Compound; Space group; Method; Result
La₂Ba₂O₂S₃; C2/m, monoclinic; r2SCAN meta-GGA; "volume of the unit cell 470.5 Å³; number of atoms in the cell 18"
Ga₂CaB₂O₇; R3̄c, rhombohedral; MACE-MPA-0 (machine-learned potential); conventional cell volume (hexagonal axes, 72 atoms) 1021 Å³
GeCl₃; R3̄, rhombohedral; CHGNet 0.3.0+D3(BJ) (machine-learned potential); "unit cell volume (hexagonal axes) 691.9 Å³; number of formula units Z 6; volume per atom 28.83 Å³"
Ni₃Mg₂Ge; R3̄m, rhombohedral; r2SCAN+rVV10; "unit cell volume (hexagonal axes) 239.4 Å³; number of formula units Z 3"
BaMgGa3; I-4m2; HSE06 hybrid DFT; "volume of the unit cell 239.0 Å³; number of atoms in the cell 10"
Zn₂PBr; R3m, rhombohedral; PBE+D3(BJ); "unit-cell volume (hexagonal axes) 279.9 Å³; number of atoms in the cell 12"
Pb3STe2; I4/mmm; DFT (PBE); conventional cell volume (Z = 2) 391.2 Å³
anhydrous magnesium chloride; Pmma, orthorhombic; rev-vdW-DF2; "conventional cell volume 136.4 Å³; number of formula units Z 2"
Ni4Zn; I4/m; r2SCAN meta-GGA; "volume of the conventional unit cell 109.1 Å³; number of atoms in the cell 10"
ordered Cd₀.₂Hg₀.₄Zn₀.₄S; Imm2, orthorhombic; Stillinger-Weber (force field); "volume of the conventional unit cell (20 atoms) 457.2 Å³; volume per atom 22.86 Å³"
Mg₃BaTe₄; P6₃/mmc, hexagonal; BEEF-vdW; "cell volume 493.4 Å³; number of atoms in the cell 16"
lithium metaniobate; P4mm, tetragonal; SevenNet-l3i5+D3(BJ) (machine-learned potential); volume of the unit cell (5 atoms) 64.48 Å³
Ba₃Ge₂P₄; C2/c, monoclinic; r2SCAN+rVV10; "volume of the unit cell 1027 Å³; number of formula units Z 4"
La₂SbI₂; R3̄m, rhombohedral; r2SCAN+rVV10; "unit cell volume (hexagonal axes) 587.0 Å³; number of atoms in the cell 15; volume per atom 39.13 Å³"
VSr₃O₄F; I4/mcm, tetragonal; PBE+U; conventional cell volume (36 atoms) 552.6 Å³
dicobalt trioxide; R3̄c, rhombohedral; HSE06 hybrid DFT; "unit-cell volume (hexagonal axes, 30 atoms) 251.1 Å³; volume per atom 8.370 Å³"
Al₄GaPt; I4₁/amd, tetragonal; r2SCAN meta-GGA; conventional cell volume (24 atoms) 421.9 Å³
ordered In₀.₂Ga₀.₈As; R3m, rhombohedral; PET-OMat-S (machine-learned potential); "volume of the unit cell (hexagonal axes) 749.5 Å³; number of atoms in the cell 30"
AlCuNiCo; I4̄m2, tetragonal; DFT (PBEsol); unit-cell volume (Z = 2) 89.73 Å³
ZrGeO4; I41/a; r2SCAN meta-GGA; "cell volume (Z = 4) 251.5 Å³; volume per atom 10.48 Å³"
Ta₁₂AuAg₃O₃₂; P222, orthorhombic; HSE06 hybrid DFT; unit cell volume (Z = 1) 531.4 Å³
LuTeAt; Pmmn, orthorhombic; r2SCAN+rVV10; "unit cell volume 225.3 Å³; number of formula units Z 2; volume per atom 37.55 Å³"
AlB2-type magnesium diboride; -; r2SCAN-L; "unit cell volume 28.28 Å³; number of formula units Z 1; volume per atom 9.426 Å³"
InV₃; P4/mmm, tetragonal; DFT-LDA; unit cell volume (4 atoms) 57.70 Å³
Mo₂Hg₂O₇; P1̄, triclinic; r2SCAN meta-GGA; cell volume (Z = 1) 173.8 Å³
In3Se4; C2/m; r2SCAN+rVV10; "volume of the unit cell (14 atoms) 351.8 Å³; volume per atom 25.13 Å³"
AlLuTeS₂; P3̄m1, trigonal; HSE06+D3; "unit cell volume 255.8 Å³; number of atoms in the cell 10"
ZnHg₂MgS₄; R3m, rhombohedral; DFT (PBEsol); "conventional cell volume (hexagonal axes) 552.3 Å³; number of formula units Z 3"
aluminium tungstate; Pbcn, orthorhombic; PBEsol, at 300 K with vibrations, on the crystal relaxed again in that; "unit cell volume 1064 Å³; number of atoms in the cell 68"
titanium(II) chloride; Fmm2, orthorhombic; rVV10; "unit cell volume 236.8 Å³; number of formula units Z 4; volume per atom 19.74 Å³"
SnIrSe; P2₁/c, monoclinic; SevenNet-0+D3(BJ) (machine-learned potential); "conventional cell volume 240.1 Å³; number of atoms in the cell 12"
CoCaB₂; Pnma, orthorhombic; r2SCAN meta-GGA; cell volume (Z = 4) 184.3 Å³